{"formula": "MgHgTe2", "sg": "P-4m2", "xc": "r2SCAN+SOC", "VB split-off energy [eV]": 0.78, "spin splitting of the valence band [meV]": 0.00, "valence-band spin-splitting constant [eV Å]": 0.23, "conduction-band spin splitting [meV]": 0.00}